Q: What does r2SCAN give for CuSe3O9 (#9)?
A: The bulk modulus B is 15 GPa.

Task: estimate the r2SCAN+rVV10 with HSE06 band edges result for the TiAl(110) [P4/mmm]/AlGaAs2(001) [P-4m2] [zincblende (100)] contact (remark: this method failed a lab check: a barrier's change between two metals on one substrate).
Answer: Schottky barrier Φn 1.31 eV and Schottky barrier Φp 0.44 eV

Task: estimate the r2SCAN result for Mn3B2 (#127).
Answer: unscreened free-electron (Drude) plasma energy 3.58 eV, unscreened plasma energy (minimum over polarisation directions) 3.37 eV, first (lowest) plasmon energy 12.15 eV, negative of the ratio of the real to the imaginary part of the permittivity at 633 nm 0.26, solar absorptance at zero transmittance 38 % and fraction of daylight transmitted by a 10-nm-thick film 21 %

Q: What does r2SCAN+rVV10 give for In2ThBr6 (#15)?
A: The me* is 2.10 m0.

Q: What does r2SCAN+rVV10 give for BaSr2MgO (#123)?
A: The formation energy per atom is -1.2 eV atom⁻¹.

Q: What does r2SCAN give for Ni8ZnGe2 (#12)?
A: The absorption cross section per unit volume of a small sphere in water from 400 to 700 nm is 21 μm²/μm³ and the absorption cross section per unit volume of a small sphere in water from 700 to 1350 nm is 4.7 μm²/μm³.

Q: What does r2SCAN give for NpRh2Si2 (#139)?
A: The average net Bader charge per Np atom is 1.54 e, the average net Bader charge per Rh atom is -0.95 e and the average net Bader charge per Si atom is 0.18 e.

Q: What does r2SCAN give for Sc4Mo2Si3C3 (#15)?
A: The ρλ figure of merit along the worst transport axis is 49.0 ×10⁻¹⁶ Ω m².

Q: What does r2SCAN give for CsIn(SO4)2 (#147)?
A: The energy above the convex hull is 0.0 meV/atom, the E_coh is 4.42 eV atom⁻¹ and the theoretical density is 3.78 g cm⁻³.

Q: What does r2SCAN give for Ba3Ga5 (#194)?
A: The mean Bader basin volume V_Bader of Ba is 29.7 Å³ and the mean Bader basin volume V_Bader of Ga is 26.5 Å³.

Q: What does r2SCAN+U give for Y3WO7 (Cmcm) (remark: the magnetic order is undecided)?
A: The maximum local magnetic moment is 0.45 μ_B, the magnetization is 0.08 T and the energy of the lowest non-ferromagnetic order relative to the ferromagnetic state is 0.0 meV per magnetic atom.

Q: What does r2SCAN give for NiCu4Zn3 (#71)?
A: The CIELAB lightness L* is 86, the colour parameter a* is -3, the b* coordinate in CIELAB colour space is 12 and the metric chroma C*ab is 12.